Simulation summary

With r2SCAN, we obtain for Bi₁₄O₂₄S (Cm) a unit cell volume of 1311 Å³, a number of atoms in the cell of 78 and a volume per atom of 16.81 Å³.
Calculations on NbZrSe₄ (P3̄m1) with PBE+D3(BJ) yield a unit cell volume (6 atoms) of 134.0 Å³.
With r2SCAN, we obtain for Al₃Cu₂Sc (P6/mmm) a unit cell volume (6 atoms) of 93.48 Å³.
Calculations on Zn₂Rh₂Ba (I4/mmm) with r2SCAN yield a unit cell volume (Z = 2) of 198.9 Å³ and a volume per atom of 19.89 Å³.
With LDA, we obtain for AlBNAs (Pmm2) a unit cell volume (4 atoms) of 47.28 Å³.
With r2SCAN, we obtain for WCs₂O₄ (Fd3̄m) a unit cell volume of 1268 Å³ and a number of atoms in the cell of 56.
Calculations on Li2SO4·H2O (P21) with r2SCAN yield a unit cell volume (Z = 2) of 204.6 Å³.
With SCAN+rVV10, we obtain for BaCsBr₃ (I4/mcm) a unit cell volume of 896.2 Å³ and a number of atoms in the cell of 20.
With PBE, we obtain for Ga2AlSb3 (Imm2) a unit cell volume (12 atoms) of 359.5 Å³.
Calculations on VTaTi₂Ge₂ (P4̄m2) with vdW-DF3-opt2 yield a unit cell volume of 94.73 Å³ and a number of formula units Z of 1.
With r2SCAN+rVV10, we obtain for SiC (R3m) a unit cell volume (hexagonal axes, Z = 30) of 618.6 Å³.
Calculations on In₅GeSeS₃ (Cm) with r2SCAN yield a unit cell volume (20 atoms) of 459.1 Å³.
With LDA, we obtain for ordered Sn₀.₆Ge₀.₄S₂ (P3̄m1) a unit cell volume of 308.6 Å³ and a number of atoms in the cell of 15.
With r2SCAN, we obtain for ZnCu₂MgO₄ (Pmmm) a unit cell volume of 74.82 Å³ and a number of formula units Z of 1.
With PET-OMAD-S (machine-learned potential), we obtain for Cd4TeSe3 (P-43m) a unit cell volume of 236.8 Å³ and a number of atoms in the cell of 8.
Calculations on ZnCd₃S₄ (Pm) with PBEsol yield a unit cell volume of 186.2 Å³ and a number of formula units Z of 1.